Computed values

Q: What does r²SCAN give for TiTa2Fe2CoAs3 (space group Imm2)?
A: The magnetic moment is 0.00 μB/formula unit.

Task: estimate the LDA result for NaMnAs (space group No. 129).
Answer: net moment 0.00 μB/formula unit

Q: What does PBE give for Hf2NbVO8 (space group Cmm2) (remark: another spin order may be lower)?
A: The total spin moment per formula unit is 2.00 μB.

Q: What does r²SCAN give for Co2PtNi5 (space group No. 123) (remark: another spin order may be lower)?
A: The net magnetic moment is 8.04 μB/formula unit.

Task: estimate the LDA result for Fe4Co3Pt (space group Im-3m).
Answer: magnetic moment 16.43 μB/formula unit

Q: What does r²SCAN give for ZnAlReO3N (space group No. 115)?
A: The net moment per formula unit is 0.00 μB.

Task: estimate the r²SCAN result for BaMnCuP2 (space group No. 129).
Answer: magnetic moment 0.00 μB per formula unit

Q: What does HSE06 give for AlN?
A: The magnetic moment is 0.00 μB per formula unit.

Task: estimate the B3LYP result for MnSn2 (space group No. 140) (remark: in its own antiferromagnetic order).
Answer: total magnetic moment 0.00 μB per formula unit

Q: What does r²SCAN give for GdLu(PO4)2 (space group No. 119)?
A: The magnetic moment is 7.00 μB/formula unit.

Task: estimate the r²SCAN result for monoclinic KLuW2O8.
Answer: magnetic moment per formula unit 0.00 μB

Q: What does r²SCAN give for Be8BC3 (space group No. 221)?
A: The magnetic moment is 0.00 μB/formula unit.

Q: What does r2SCAN+U give for TiTa2O6 (space group No. 12)?
A: The magnetic moment per formula unit is 0.00 μB.

Task: estimate the r²SCAN result for LaNi2In2 (space group P4/nmm).
Answer: magnetic moment 0.00 μB per formula unit

Q: What does r2SCAN+rVV10 give for ZnGaSbTe (space group No. 25)?
A: The net magnetic moment is 0.00 μB/formula unit.

Task: estimate the r²SCAN result for inverse perovskite Ce3SnN (remark: the magnetic order is undecided).
Answer: total spin moment 0.00 μB per formula unit

Q: What does r2SCAN+D4 give for VSbO4 (space group No. 15)?
A: The net moment is 0.00 μB/formula unit.

Q: What does r2SCAN+D4 give for monoclinic MoO2?
A: The total spin moment is 0.00 μB per formula unit.

Q: What does vdW-DF-cx give for CdI2-type TiTe2?
A: The total magnetic moment is 0.00 μB per formula unit.

Task: estimate the HSE06 result for Cs12Cr5O16F7 (space group No. 146).
Answer: total spin moment 3.00 μB/formula unit

Task: estimate the r2SCAN-L result for MoCo2Pt (space group No. 123) (remark: another spin order may be lower).
Answer: magnetic moment 1.77 μB per formula unit

Task: estimate the PBEsol result for ScZrMo2C4 (space group P-3m1).
Answer: magnetic moment 0.00 μB per formula unit

Task: estimate the PBE+U result for Gd3Au2HgGa8 (space group Immm) (remark: another spin order may be lower).
Answer: magnetic moment 21.80 μB/formula unit

Q: What does BEEF-vdW give for Ba2ZrFeO6 (space group No. 225) (remark: other calculations of this phase find no net moment)?
A: The magnetic moment is 3.99 μB/formula unit.

Task: estimate the r2SCAN+U result for MnFe2TcO6 (space group R3).
Answer: total magnetic moment 2.0 μB per formula unit

Task: estimate the r²SCAN result for LuYS2 (space group R-3m).
Answer: total spin moment per formula unit 0.00 μB

Q: What does PBE give for SiP2O7 (space group No. 82)?
A: The magnetic moment is 0.00 μB/formula unit.

Q: What does r²SCAN give for boron sillenite (Bi12BO20)?
A: The total magnetic moment per formula unit is 1.00 μB.

Task: estimate the r²SCAN result for Sc5Co2AgIn2 (space group No. 127).
Answer: magnetic moment per formula unit 0.00 μB

Task: estimate the r²SCAN result for pyrochlore Dy2V2O7 (remark: 4f moments left out).
Answer: net moment per formula unit 2.00 μB

Task: estimate the r2SCAN+U result for FePt2TaO8 (space group No. 71).
Answer: net magnetic moment 0.00 μB per formula unit

Task: estimate the PBE result for Li3GeBO5 (space group P21).
Answer: total spin moment 0.00 μB/formula unit